Calculated properties

Q: What does HSE06 give for Co₂PtNiAl₂ (No. 99) (remark: doubtful: the cell isn't fully relaxed)?
A: The theoretical band gap is 0.0 eV.

Q: What does HSE06 give for Cu2MnO5 (P-1)?
A: The theoretical band gap is 1.3 eV.

Q: What does r2SCAN+U give for TlPuF4 (P4/mmm)?
A: The theoretical band gap is 1.7 eV.

Task: estimate the r²SCAN result for AgPu(SO₄)₂ (No. 12).
Answer: theoretical band gap 1.0 eV

Q: What does HSEsol give for Ca₂NbO₃ (No. 12) (remark: doubtful: a missing or small moment may come from starting with too little spin, or none)?
A: The theoretical band gap is 0.0 eV.

Q: What does HSE06 give for Ge₃Si (No. 115) (pressure: 4 GPa)?
A: The theoretical band gap is 1.0 eV.

Q: What does r2SCAN+U give for Li4Mn3V(PO4)4 (Pm)?
A: The theoretical band gap is 2.7 eV.

Q: What does HSE06 give for Tb₂S₃ (No. 62) (remark: 4f levels left out)?
A: The theoretical band gap is 1.5 eV.